Computed values

## Cd2OTe (I-42d)
PET-OMat-S (machine-learned potential) results
lowest optical phonon at the zone centre (negative if imaginary): 41.33 cm⁻¹

## RbTl2NbSe4 (rubidium thallium niobium selenide) (I-42m), at 1 GPa
DFT-PBEsol results
lowest optical phonon at the zone centre (negative if imaginary): 23.00 cm⁻¹

## Ba2YAuO6 (barium yttrium gold oxide) (Fm-3m)
PET-MAD-S 1.6+D3(BJ) (machine-learned potential) results
lowest optical phonon at the zone centre (negative if imaginary): -48.58 cm⁻¹

## CoSi2 (cobalt silicide) (I4/mcm), at 3 GPa
GFN1-xTB (tight binding) results
lowest optical phonon at the zone centre (negative if imaginary): 84.76 cm⁻¹

## Ga2AlBP4 (P3m1)
hybrid DFT (HSE06) results
lowest optical phonon at the zone centre (negative if imaginary): 73.24 cm⁻¹

## MgCd2Sn2Se5 (magnesium cadmium tin selenide) (R3m)
PET-OMat-S (machine-learned potential) results
lowest optical phonon at the zone centre (negative if imaginary): 26.28 cm⁻¹

## ZnTeO4 (P2/c), +2.4% isotropic strain within the (010) plane
DFT (r2SCAN) results
lowest optical phonon at the zone centre (negative if imaginary): 111.6 cm⁻¹

## HfTiN2S (I4mm), -0.5% isotropic strain within the (001) plane
LC-ωPBE+SOC results
lowest optical phonon at the zone centre (negative if imaginary): 48.20 cm⁻¹

## wurtzite GaP (P63mc)
DFT (r2SCAN) results
lowest optical phonon at the zone centre (negative if imaginary): 86.99 cm⁻¹
mean lattice thermal conductivity at 300 K: 116.7 W/(m K)
lattice thermal conductivity across the c axis at 300 K: 118.7 W/(m K)
mean lattice thermal conductivity at 300 K with a single isotope of each element: 129.1 W/(m K)
measured: GaP (cubic, F-43m): thermal conductivity 75.2 W/(m K) (298 K); GaP (zincblende, F-43m): thermal conductivity 77 W/(m K) (298 K)

## NbTiMo4 intermetallic (Cmm2)
DFT-PBEsol results
lowest optical phonon at the zone centre (negative if imaginary): 69.28 cm⁻¹
electron-phonon coupling constant λ: 0.619
electrons' mean free path at 300 K: 6.728 nm

## SrLaPSe (R3m), +0.8% biaxial strain in the (0001) plane
DFT-PBEsol results
lowest optical phonon at the zone centre (negative if imaginary): 96.39 cm⁻¹

## GeSi5C2 (P3m1)
DFT-PBEsol results
lowest optical phonon at the zone centre (negative if imaginary): 69.33 cm⁻¹

## Mg2SSe (R-3m), +0.5% isotropic strain within the (0001) plane
DFT (r2SCAN) results
lowest optical phonon at the zone centre (negative if imaginary): 135.6 cm⁻¹
mean lattice thermal conductivity at 300 K: 5.306 W/(m K)
lattice thermal conductivity across the c axis at 300 K: 5.332 W/(m K)
lattice thermal conductivity along the c axis at 300 K: 5.253 W/(m K)
mean lattice thermal conductivity at 300 K with a single isotope of each element: 5.447 W/(m K)

## Au2ZrP2 (gold zirconium phosphide) (P-3m1)
DFT (r2SCAN) results
lowest optical phonon at the zone centre (negative if imaginary): 22.05 cm⁻¹

## CaRhCoP2 (calcium rhodium cobalt phosphide) (I-4m2), [110]–[001] shear strain: +1.5%
DFT-PBEsol results
lowest optical phonon at the zone centre (negative if imaginary): 139.1 cm⁻¹

## Pd3In (Pm-3m), +1.6% uniaxial strain along [110]
WC results
lowest optical phonon at the zone centre (negative if imaginary): 115.4 cm⁻¹